Simulation summary

With DFT (r2SCAN), we obtain for Ag2 Ti3 (space group I4/mmm) a magnetization of 0.060 T and a DOS spin polarization at E_F of 31 %.
Calculations on Cl6 In1 Np1 Sn1 (space group P3̄1c) with r2SCAN+U yield a magnetization of 0.15 T.
With DFT (r2SCAN), we obtain for Cu1 Gd2 Ir2 (space group Immm) a magnetization of 1.70 T and a DOS spin polarization at E_F of 33 %.
With r2SCAN+U, we obtain for Ca1 Mn1 Ni1 O9 P2 (space group Pnma) a magnetization of 0.072 T.
With r2SCAN+U, we obtain for Ce7O12 (space group R-3) a magnetization of 0.16 T and a DOS spin polarization at E_F of 100 %.
With DFT (r2SCAN), we obtain for La2ZnIrO6 (space group P21/c) a magnetization of 0.092 T.
Calculations on Ag3 F12 Zn4 (space group Im3̄) with DFT (r2SCAN) yield a magnetization of 0.048 T and a DOS spin polarization at E_F of -100 %.
Calculations on H1 I1 Pa1 Te1 (space group R3m) with r2SCAN+rVV10 yield a magnetization of 0.11 T.
With DFT (r2SCAN), we obtain for Cu1 Pd4 Pt1 (space group P2/m) a magnetization of 0.13 T and a DOS spin polarization at E_F of -20 %.
With DFT (r2SCAN), we obtain for Ba1 Hf1 Ni1 S3 (space group P2₁/m) a magnetization of 0.008 T and a DOS spin polarization at E_F of 1 %.
With DFT (r2SCAN), we obtain for Pd8Au3 (space group C2/m) a magnetization of 0.13 T and a DOS spin polarization at E_F of -51 %.
Calculations on Fe2 Ge2 Sc1 (space group I4/mmm) with DFT (r2SCAN) yield a magnetization of 0.79 T and a DOS spin polarization at E_F of -14 %.
With DFT (r2SCAN), we obtain for NiIrPt6 (space group I4/mmm) a magnetization of 0.22 T and a DOS spin polarization at E_F of -33 %.
With DFT (r2SCAN), we obtain for Ba3Lu2OsO9 (space group P-3m1) a magnetization of 0.10 T and a DOS spin polarization at E_F of 100 %.
Calculations on Cu3FeSe4 (space group P-43m) with DFT (r2SCAN) yield a magnetization of 0.21 T and a DOS spin polarization at E_F of 94 %.
With r2SCAN+rVV10, we obtain for Al2 Am1 Te4 (space group P4/nbm) a magnetization of 0.37 T.